First-principles data

r²SCAN+SOC run on SrLaS2F (space group P4/nmm) finished: cell volume V (Z = 2) = 242.9 Å³
DFT-LDA run on PdPtFe2 (space group P4/mmm) finished: unit cell volume (4 atoms) = 51.60 Å³
SevenNet-l3i5 (machine-learned potential) run on Nb2Ba2O7 (space group Cmc21) finished: conventional cell volume (44 atoms) = 702.0 Å³
r²SCAN run on Nb2ZrCN2 (space group I4/mmm) finished: cell volume V (12 atoms) = 137.2 Å³, volume per atom = 11.44 Å³
MS0 run on Ca4CsAs3 (space group P4/mmm) finished: unit-cell volume = 298.3 Å³, number of atoms in the cell = 8
PET-OMat-S (machine-learned potential) run on CuNiRh (space group Fmm2) finished: unit cell volume = 151.5 Å³, number of atoms in the cell = 12
HSE run on Mg4PbSeTe4 (space group I4/mmm) finished: volume of the conventional unit cell (20 atoms) = 535.4 Å³
PET-OMat-S (machine-learned potential) run on GST124 (space group I-4m2) finished: unit cell volume = 454.3 Å³, number of formula units Z = 2
r²SCAN run on Sn2IrCa (space group Cmcm) finished: volume of the conventional unit cell (Z = 4) = 355.8 Å³
GGA-PBEsol run on YSc2N3 (space group P-3m1) finished: conventional cell volume = 73.22 Å³, number of formula units Z = 1
rigid-ion Morse (force field) run on SnZn2Mg2SiO8 (space group C2/m) finished: cell volume = 299.8 Å³, number of formula units Z = 2
r²SCAN run on ZnSr2O3 (space group Immm) finished: unit cell volume = 180.1 Å³, number of formula units Z = 2
HSEsol run on Co4RhNb (space group F-43m) finished: volume of the conventional unit cell = 296.1 Å³, number of formula units Z = 4
HSE run on ZnSbSe2I (space group C2/m) finished: volume of the unit cell = 542.5 Å³, number of atoms in the cell = 20
r²SCAN run on Bi2CuKCs4 (space group R-3m) finished: volume of the conventional unit cell (hexagonal axes, Z = 3) = 1103 Å³
DFT-LDA run on HgCu2SiS4 (space group I-42m) finished: cell volume (16 atoms) = 291.5 Å³
GGA-PBEsol run on Al2GaSc3N6 (space group Cm) finished: volume of the unit cell = 292.8 Å³, number of atoms in the cell = 24
r²SCAN run on SrVHO2 (space group P4/mmm) finished: volume of the conventional unit cell = 56.50 Å³, number of formula units Z = 1
GGA-PBEsol run on Pd3TeSe5 (space group R3) finished: unit cell volume (hexagonal axes, 27 atoms) = 540.0 Å³
GGA-PBE run on kagome-staircase nickel orthovanadate finished: unit cell volume (52 atoms) = 561.1 Å³
WC run on rock-salt LaN (space group Fm-3m) finished: unit cell volume (8 atoms) = 145.2 Å³
DFT-LDA run on titanium carbide (space group P63/mmc) finished: unit cell volume = 46.43 Å³, number of formula units Z = 2, volume per atom = 11.61 Å³
r²SCAN+rVV10 run on O2Al2F8 (space group Immm) finished: unit cell volume (24 atoms) = 247.7 Å³
PBE+D3(BJ) run on cadmium oxide (space group Fm-3m) finished: unit cell volume (Z = 4) = 106.7 Å³, volume per atom = 13.33 Å³